- InSbO4 (I41md): DFT (r2SCAN) unit cell volume 294.5 Å³, number of atoms in the cell 24, volume per atom 12.27 Å³
- Y36W5SbO72 (P-1, triclinic): DFT (r2SCAN) unit cell volume (Z = 1) 1540 Å³
- hafnium vanadium oxide HfV3O8 (Pmmm, orthorhombic): DFT (PBEsol) unit cell volume (Z = 1) 126.5 Å³
- ordered K0.5Na0.5Ta0.5Nb0.5O3 (Pmmm, orthorhombic): DFT (PBE) unit cell volume 128.5 Å³, number of atoms in the cell 10